{"compound": "orthorhombic cobalt chromium bromide (Co2CrBr6)", "space_group": "Pnn2, #34", "method": "r²SCAN+U+rVV10", "cell volume [Å³]": 440.5, "number of formula units Z": 2, "volume per atom [Å³]": 24.47}
{"compound": "hexagonal Sm3TaO4Br6", "space_group": "P6_3/m, #176", "method": "r²SCAN+rVV10", "cell volume (28 atoms) [Å³]": 599.5}
{"compound": "trigonal InGeTe3", "space_group": "P-31m, #162", "method": "LDA", "cell volume (10 atoms) [Å³]": 295.9, "volume per atom [Å³]": 29.59}
{"compound": "monoclinic Pt2Mg3 intermetallic", "space_group": "C2/m, #12", "method": "HSE06", "cell volume (10 atoms) [Å³]": 184.8}
{"compound": "hexagonal Ba3MgSb2O9", "space_group": "P6_3/mmc, #194", "method": "HSE06", "cell volume (Z = 2) [Å³]": 428.7}
{"compound": "Na2PdH2", "space_group": "I4/mmm", "method": "r2SCAN", "cell volume (10 atoms) [Å³]": 139.2, "volume per atom [Å³]": 13.92}
{"compound": "tetragonal Mg3CdAg2 intermetallic", "space_group": "P4/mmm, #123", "method": "SevenNet-0 (machine-learned potential)", "remark": "doubtful: it relaxed to a cell whose proportions differ from the given one's by over 8%", "cell volume [Å³]": 116.6, "number of formula units Z": 1, "volume per atom [Å³]": 19.43}
{"compound": "KGaTe2", "space_group": "I4/mcm", "method": "r²SCAN+rVV10", "cell volume [Å³]": 503.7, "number of atoms in the cell": 16}
{"compound": "tetragonal Hf4Nb3 intermetallic", "space_group": "I4/mmm, #139", "method": "PBEsol", "cell volume (14 atoms) [Å³]": 274.7, "volume per atom [Å³]": 19.62}
{"compound": "rhombohedral sodium vanadium bismuth oxide (NaV4BiO8)", "space_group": "R3m, #160", "method": "PBE", "remark": "doubtful", "cell volume (hexagonal axes) [Å³]": 477.1, "number of formula units Z": 3}
{"compound": "antiperovskite Sc3InB", "space_group": "Pm-3m", "method": "r2SCAN", "cell volume (5 atoms) [Å³]": 102.6, "volume per atom [Å³]": 20.52}
{"compound": "cadmium telluride (CdTe)", "method": "Stillinger-Weber (force field)", "cell volume [Å³]": 275.4, "number of formula units Z": 4, "volume per atom [Å³]": 34.43}